First-principles data

formula & space group & theory & remark & result \\
\hline
orthorhombic TaAlSi & Cmcm & GGA-PBEsol & - & cell volume V (12 atoms) 182.0 Å³ \\
trigonal ScHf2N3 & P-3m1 & r²SCAN & - & unit cell volume (6 atoms) 68.94 Å³ \\
cubic Ti3Ag & Pm-3m & LDA & - & unit cell volume (4 atoms) 63.79 Å³ \\
vacancy-ordered double perovskite cesium hexaiodotellurate(IV) & - & PET-MAD-S 1.6 (machine-learned potential) & - & volume of the conventional unit cell (Z = 4) 1663 Å³ \\
TiPd6Ge & Fm-3m & r²SCAN & - & unit-cell volume 472.3 Å³; number of atoms in the cell 32 \\
trigonal elemental selenium & P3_221 & LDA & doubtful: it relaxed to a cell whose proportions differ from the given one's by over 8% & cell volume 69.09 Å³; number of atoms in the cell 3 \\
RbGeVTe3 & P21/m & r²SCAN+rVV10 & - & cell volume V 379.8 Å³; number of formula units Z 2 \\
zinc blende cadmium(II) selenide & F-43m & r²SCAN & - & unit cell volume (8 atoms) 230.7 Å³ \\
InNbO4 & Cmmm & MACE-MPA-0 (machine-learned potential) & - & cell volume V 155.6 Å³; number of atoms in the cell 12; volume per atom 12.96 Å³ \\
antiperovskite Mn3SnN & Pm-3m & r²SCAN+rVV10 & - & unit-cell volume (5 atoms) 67.96 Å³ \\
trigonal Cs3Ag2PbCl9 & P-3m1 & r²SCAN+rVV10 & - & cell volume V (15 atoms) 432.3 Å³; volume per atom 28.82 Å³ \\
tetragonal Fr4Na3LiTe4 & I-42m & r²SCAN & - & unit-cell volume 974.5 Å³; number of formula units Z 2 \\
Sn2GeTe3 & Immm & SOGGA & - & unit cell volume 344.0 Å³; number of atoms in the cell 12 \\
trigonal InAl2AsSb2 & P3m1 & BEEF-vdW & - & unit cell volume (Z = 1) 181.9 Å³ \\
cubic TiMn4Al & F-43m & PET-OMat-S (machine-learned potential) & - & volume of the conventional unit cell 296.7 Å³; number of formula units Z 4 \\
tetragonal SrYSn4 & I-4m2 & SevenNet-0 (machine-learned potential) & doubtful: it relaxed to a cell whose proportions differ from the given one's by over 8% & volume of the unit cell 374.1 Å³; number of atoms in the cell 12 \\
WO3 & I4mm & r²SCAN+D4 & - & volume of the unit cell 129.2 Å³; number of atoms in the cell 8 \\
Nb3W3Mo2 & Cmm2 & r²SCAN & - & cell volume 264.2 Å³; number of atoms in the cell 16 \\
triclinic PdCu47Ge6 & P1 & r²SCAN & - & volume of the conventional unit cell (54 atoms) 645.3 Å³ \\
cubic Ca3SbBr3 & Pm-3m & r²SCAN & - & conventional cell volume 228.1 Å³; number of formula units Z 1 \\
rhombohedral Ca3Ta2O8 & R-3m & r²SCAN & - & unit cell volume (hexagonal axes, 39 atoms) 563.8 Å³; volume per atom 14.46 Å³ \\
cubic perovskite cesium calcium tribromide & Pm-3m & LDA & - & unit cell volume 169.8 Å³; number of atoms in the cell 5 \\
tetragonal HfZr2TiS8 & P-4m2 & MACE-MPA-0 (machine-learned potential) & - & conventional cell volume 241.1 Å³; number of formula units Z 1 \\
FeIr6Cu & P4/mmm & GGA-PBEsol & - & unit cell volume 107.9 Å³; number of atoms in the cell 8; volume per atom 13.48 Å³ \\
tetragonal Fe5Al2Si & I4/mmm & r²SCAN & - & conventional cell volume 189.8 Å³; number of atoms in the cell 16; volume per atom 11.86 Å³ \\
hexagonal NbCrGe & P-62m & PET-OMat-S (machine-learned potential) & - & volume of the unit cell (9 atoms) 134.2 Å³ \\
ZnGaSnBi3 & Imm2 & r²SCAN+D3(BJ) & - & volume of the unit cell (Z = 2) 399.7 Å³ \\
SrRhCd & P21/c & r²SCAN & - & unit cell volume 291.6 Å³; number of atoms in the cell 12 \\
NbPt5Cu2 & I4/mmm & PET-OMAD-S (machine-learned potential) & - & volume of the conventional unit cell 229.0 Å³; number of formula units Z 2 \\
orthorhombic BaSrHf2O6 & Imm2 & GGA-PBEsol & - & volume of the unit cell 277.2 Å³; number of formula units Z 2 \\
rhombohedral Sc4RuPd2Zn & R-3m & HSE06 & - & unit cell volume (hexagonal axes) 425.4 Å³; number of atoms in the cell 24 \\
Mg2Cd2TeSe3 & P1 & r²SCAN & - & cell volume 233.0 Å³; number of formula units Z 1; volume per atom 29.13 Å³ \\